Computed values

Within r²SCAN with HSE06 band edges, O vacancy in Al3O3N (R-3m) is found to have a transition level ε(+2/+1) measured from the VBM of 2.16 eV, a transition level ε(+2/+1) measured down from the CBM of 3.69 eV, a transition level ε(+1/0) measured from the VBM of 2.59 eV, a transition level ε(+1/0) measured down from the CBM of 3.27 eV, a transition level ε(0/-1) measured from the VBM of 5.69 eV and a transition level ε(0/-1) measured down from the CBM of 0.16 eV.